Compound & Space group & Method & Result \\
\hline
BaMgF4 (barium magnesium fluoride) & No. 36 & r²SCAN & mean phonon frequency (Ba) 101 cm-1; mean phonon frequency (Mg) 350 cm-1; mean phonon frequency (F) 266 cm-1 \\
epsilon-Cu15Si4 & - & r²SCAN & mean phonon frequency (Cu) 160 cm-1; mean phonon frequency (Si) 284 cm-1 \\
Cu2MnGaSe4 (copper manganese gallium selenide) & No. 82 & r²SCAN & mean phonon frequency (Cu) 130 cm-1; mean phonon frequency (Mn) 172 cm-1; mean phonon frequency (Ga) 167 cm-1; mean phonon frequency (Se) 154 cm-1 \\
PdAuF6 (palladium gold fluoride) & No. 2 & r²SCAN+rVV10 & mean phonon frequency (Pd) 267 cm-1; mean phonon frequency (Au) 110 cm-1; mean phonon frequency (F) 306 cm-1 \\
olivine-type MgAl2S4 & - & r²SCAN & mean phonon frequency (Mg) 222 cm-1; mean phonon frequency (Al) 306 cm-1; mean phonon frequency (S) 262 cm-1 \\
C15b ZrCu5 & - & r²SCAN & mean phonon frequency (Zr) 142 cm-1; mean phonon frequency (Cu) 169 cm-1 \\
Ni3CoF8 & C222 & r²SCAN+U & mean phonon frequency (Ni) 228 cm-1; mean phonon frequency (Co) 221 cm-1; mean phonon frequency (F) 312 cm-1 \\
LaB5O9 & P21/c & r²SCAN & mean phonon frequency (La) 128 cm-1; mean phonon frequency (B) 896 cm-1; mean phonon frequency (O) 574 cm-1 \\
Na2MoO4 & Fd-3m & r²SCAN & mean phonon frequency (Na) 200 cm-1; mean phonon frequency (Mo) 290 cm-1; mean phonon frequency (O) 436 cm-1 \\
Ba3Fe2TiO9 (barium iron titanium oxide) & No. 186 & r²SCAN+U & mean phonon frequency (Ba) 111 cm-1; mean phonon frequency (Fe) 271 cm-1; mean phonon frequency (Ti) 324 cm-1; mean phonon frequency (O) 376 cm-1 \\
InSbS3 & Pnma & r²SCAN+rVV10 & mean phonon frequency (In) 119 cm-1; mean phonon frequency (Sb) 103 cm-1; mean phonon frequency (S) 232 cm-1 \\
CuAl2O4 (copper aluminum oxide) & No. 8 & r²SCAN & mean phonon frequency 429 cm-1; Debye temperature of the mean phonon frequency 823 K; widest phonon gap 7 cm-1; zero point energy 79.8 meV/atom; isochoric specific heat at 298 K 0.670 J/(g K) \\
LaRu2As2 (lanthanum ruthenium arsenide) & No. 139 & r²SCAN & mean phonon frequency (La) 89 cm-1; mean phonon frequency (Ru) 170 cm-1; mean phonon frequency (As) 192 cm-1 \\
ortho-II Ba4Y2Cu6O13 & - & r²SCAN & mean phonon frequency (Ba) 104 cm-1; mean phonon frequency (Y) 169 cm-1; mean phonon frequency (Cu) 213 cm-1; mean phonon frequency (O) 356 cm-1 \\
Cs2Li2GeO4 & P-1 & r²SCAN & mean phonon frequency (Cs) 69 cm-1; mean phonon frequency (Li) 423 cm-1; mean phonon frequency (Ge) 286 cm-1; mean phonon frequency (O) 392 cm-1 \\
YTe2 & P4/nmm & r²SCAN+rVV10 & mean phonon frequency (Y) 113 cm-1; mean phonon frequency (Te) 96 cm-1 \\
Mn2Fe(CN)6 & No. 162 & r²SCAN & mean phonon frequency (Mn) 162 cm-1; mean phonon frequency (Fe) 367 cm-1; mean phonon frequency (C) 744 cm-1; mean phonon frequency (N) 557 cm-1 \\
BaMnO3 (barium manganese oxide) & No. 185 & r²SCAN+U & mean phonon frequency (Ba) 91 cm-1; mean phonon frequency (Mn) 341 cm-1; mean phonon frequency (O) 426 cm-1 \\
nickelaustinite (CaNi(AsO4)(OH)) & - & r²SCAN+U & mean phonon frequency (Ca) 199 cm-1; mean phonon frequency (Ni) 226 cm-1; mean phonon frequency (H) 1723 cm-1; mean phonon frequency (As) 329 cm-1; mean phonon frequency (O) 458 cm-1 \\
Co2C (cobalt carbide) & No. 58 & r²SCAN & mean phonon frequency (Co) 232 cm-1; mean phonon frequency (C) 588 cm-1 \\
BiCrSnO6 (bismuth chromium tin oxide) & No. 102 & r²SCAN+U & mean phonon frequency (Bi) 160 cm-1; mean phonon frequency (Cr) 306 cm-1; mean phonon frequency (Sn) 208 cm-1; mean phonon frequency (O) 447 cm-1 \\
NaCaLaH6 (sodium calcium lanthanum hydride) & No. 143 & r²SCAN & mean phonon frequency (Na) 136 cm-1; mean phonon frequency (Ca) 184 cm-1; mean phonon frequency (La) 121 cm-1; mean phonon frequency (H) 840 cm-1 \\
Zr-Fe-Pt-Bi compound Zr2FePtBi2 & No. 122 & r²SCAN & mean phonon frequency (Zr) 169 cm-1; mean phonon frequency (Fe) 213 cm-1; mean phonon frequency (Pt) 116 cm-1; mean phonon frequency (Bi) 111 cm-1 \\
AgSbS & Pnma & r²SCAN+rVV10 & mean phonon frequency (Ag) 71 cm-1; mean phonon frequency (Sb) 118 cm-1; mean phonon frequency (S) 235 cm-1 \\